First-principles data

monoclinic hafnium(IV) oxide in P21/c, no. 14, O_i–S_O / r2SCAN meta-GGA (remark: S_O–O_i(+6) has rearranged away from the named sites; S_O–O_i(+6) may not be converged) / metastable (6+/5+) defect level above the top of the valence band: 0.86 eV
zinc-blende GaAs in F-43m, O on As's site next to Si on As's site / HSE06 hybrid DFT (remark: the host may rearrange around O_As–Si_As(-2)) / metastable (-/2-) defect level above the top of the valence band: 1.09 eV / metastable (-/2-) defect level below the bottom of the conduction band: 0.26 eV